Simulation summary

Compound	Space group	System	Method	Result
La₂Al₉ intermetallic	Cmcm	-	r2SCAN	cell volume per atom 21 Å³/atom
PtSnSe	Pca21	holes	HSE06+SOC	maximum PF/τ at 300 K 24 ×10¹⁰ W/(m K² s); maximum PF/τ at 600 K 58 ×10¹⁰ W/(m K² s); maximum PF/τ at 900 K 82 ×10¹⁰ W/(m K² s)
Ba₂AuF₆ (barium gold fluoride)	Cmce	-	HSE06	theoretical band gap 2.7 eV
CoNi₄Pt intermetallic	Imma	-	r2SCAN	absolute local spin moment on Co including SOC 2.05 μB; absolute local spin moment on Ni including SOC 0.79 μB; absolute local spin moment on Pt including SOC 0.28 μB; total spin magnetization with SOC 5.10 μB per formula unit